{"compound": "yttrium bismuth fluoride (YBiF6)", "space_group": "#31", "method": "r2SCAN meta-GGA", "crystallographic density Dx [g/cm^3]": 6.47, "energy above the lowest-energy combination of other phases [meV atom⁻¹]": 4, "cohesive energy per atom [eV per atom]": 5.00}
{"compound": "Zr3ON3Br", "space_group": "Cmcm", "method": "r2SCAN+rVV10", "crystallographic density Dx [g/cm^3]": 5.60, "energy above the lowest-energy combination of other phases [meV atom⁻¹]": 35, "cohesive energy per atom [eV per atom]": 6.81}
{"compound": "K3NbS4", "space_group": "R3m", "method": "r2SCAN meta-GGA", "crystallographic density Dx [g/cm^3]": 2.40, "cohesive energy per atom [eV per atom]": 4.03}
{"compound": "Li-Mo-Sn compound Li2MoSn6", "space_group": "#87", "method": "r2SCAN meta-GGA", "crystallographic density Dx [g/cm^3]": 6.91, "energy above the lowest-energy combination of other phases [meV atom⁻¹]": 116, "cohesive energy per atom [eV per atom]": 3.18, "N(EF) [per eV per atom]": 0.56}
{"compound": "beta-trilithium vanadate", "method": "r2SCAN meta-GGA", "crystallographic density Dx [g/cm^3]": 2.69, "energy above the lowest-energy combination of other phases [meV atom⁻¹]": -154, "cohesive energy per atom [eV per atom]": 5.15}
{"compound": "tetraphosphorus hexasulfide", "space_group": "#11", "method": "r2SCAN+rVV10", "crystallographic density Dx [g/cm^3]": 2.23, "energy above the lowest-energy combination of other phases [meV atom⁻¹]": 15, "cohesive energy per atom [eV per atom]": 3.46}
{"compound": "Ra-Pd-Pb compound RaPdPb", "space_group": "#198", "method": "r2SCAN+rVV10", "crystallographic density Dx [g/cm^3]": 9.13, "cohesive energy per atom [eV per atom]": 3.68, "N(EF) [per eV per atom]": 0.21}
{"compound": "silver chromium fluoride (Ag2CrF6)", "space_group": "#136", "method": "r2SCAN+U", "crystallographic density Dx [g/cm^3]": 5.01, "N(EF) [per eV per atom]": 0.525}
{"compound": "MnSbO3F", "space_group": "#9", "method": "r2SCAN+U", "crystallographic density Dx [g/cm^3]": 5.57, "N(EF) [per eV per atom]": 0.021}
{"compound": "mercury iron palladium selenide (Hg2FePd3Se6)", "space_group": "#164", "method": "r2SCAN meta-GGA", "crystallographic density Dx [g/cm^3]": 8.22, "cohesive energy per atom [eV per atom]": 3.11, "N(EF) [per eV per atom]": 0.255}
{"compound": "Nd2TiN2S2", "space_group": "Fmm2", "method": "r2SCAN meta-GGA", "crystallographic density Dx [g/cm^3]": 5.98, "energy above the lowest-energy combination of other phases [meV atom⁻¹]": -23}
{"compound": "Pb5Mg2Te2I10", "space_group": "P-3m1", "method": "r2SCAN+rVV10", "crystallographic density Dx [g/cm^3]": 5.97, "energy above the lowest-energy combination of other phases [meV atom⁻¹]": 25, "cohesive energy per atom [eV per atom]": 2.85}
{"compound": "PaIr2BeSi", "space_group": "I4mm", "method": "r2SCAN meta-GGA", "crystallographic density Dx [g/cm^3]": 13.86, "energy above the lowest-energy combination of other phases [meV atom⁻¹]": 14, "cohesive energy per atom [eV per atom]": 6.70, "N(EF) [per eV per atom]": 0.60}
{"compound": "Cs2PdCl6", "space_group": "I4/mmm", "method": "r2SCAN+rVV10", "crystallographic density Dx [g/cm^3]": 3.84, "energy above the lowest-energy combination of other phases [meV atom⁻¹]": 113, "cohesive energy per atom [eV per atom]": 2.96}
{"compound": "trisodium arsenide", "space_group": "#194", "experiment": "density = 2.36 g/cm³", "method": "r2SCAN meta-GGA", "crystallographic density Dx [g/cm^3]": 2.42, "energy above the lowest-energy combination of other phases [meV atom⁻¹]": -255, "cohesive energy per atom [eV per atom]": 2.08}
{"compound": "matlockite-type BaFCl", "space_group": "#129", "experiment": "density = 4.51 g/cm³ (tetragonal, 291 K), a = 4.394 Å (PbFCl type)", "method": "DFT (PBEsol)", "crystallographic density Dx [g/cm^3]": 4.663, "mean nearest-neighbor separation [Å]": 2.815, "lattice parameter a [Å]": 4.359, "c [Å]": 7.189, "average nearest-neighbor distance at the 4-coordinate Ba site [Å]": 2.635}
{"compound": "ordered Mg0.5Zn0.5Te", "space_group": "#115", "method": "DFT (PBEsol)", "crystallographic density Dx [g/cm^3]": 4.687, "mean nearest-neighbor separation [Å]": 2.679, "lattice parameter a [Å]": 4.400, "c [Å]": 6.313, "average nearest-neighbor distance at the 4-coordinate Mg site [Å]": 2.768}
{"compound": "thallium magnesium oxide (Tl2MgO2)", "space_group": "#164", "method": "r2SCAN+rVV10", "crystallographic density Dx [g/cm^3]": 9.38, "energy above the lowest-energy combination of other phases [meV atom⁻¹]": 102, "cohesive energy per atom [eV per atom]": 3.96}
{"compound": "Pb2SnS2Se", "space_group": "#164", "method": "DFT (PBEsol)", "crystallographic density Dx [g/cm^3]": 7.232, "mean nearest-neighbor separation [Å]": 2.936, "lattice parameter a [Å]": 4.182, "c [Å]": 10.25, "average nearest-neighbor distance at the 6-coordinate Sn site [Å]": 2.892}
{"compound": "rhodium indium lead sulfide (Rh3InPbS2)", "space_group": "#166", "method": "r2SCAN meta-GGA", "crystallographic density Dx [g/cm^3]": 8.97, "energy above the lowest-energy combination of other phases [meV atom⁻¹]": -9, "cohesive energy per atom [eV per atom]": 4.47, "N(EF) [per eV per atom]": 0.23}
{"compound": "TiWGeC", "space_group": "#186", "method": "r2SCAN meta-GGA", "crystallographic density Dx [g/cm^3]": 9.96, "energy above the lowest-energy combination of other phases [meV atom⁻¹]": 54, "cohesive energy per atom [eV per atom]": 6.49, "N(EF) [per eV per atom]": 0.28}
{"compound": "cobalt phosphosulphide", "space_group": "#29", "experiment": "CoPS (pyrite-type derivative): density = 5.08 g/cm³ (298 K, tetragonal, X-ray density)", "method": "r2SCAN meta-GGA", "crystallographic density Dx [g/cm^3]": 5.13, "energy above the lowest-energy combination of other phases [meV atom⁻¹]": -90, "cohesive energy per atom [eV per atom]": 4.30}
{"compound": "Li2CaOs2O7", "space_group": "I4/mmm", "method": "r2SCAN meta-GGA", "crystallographic density Dx [g/cm^3]": 6.87, "energy above the lowest-energy combination of other phases [meV atom⁻¹]": 62, "cohesive energy per atom [eV per atom]": 5.22}
{"compound": "SrHSeI", "space_group": "#186", "method": "r2SCAN+rVV10", "crystallographic density Dx [g/cm^3]": 3.91, "energy above the lowest-energy combination of other phases [meV atom⁻¹]": 35, "cohesive energy per atom [eV per atom]": 3.40}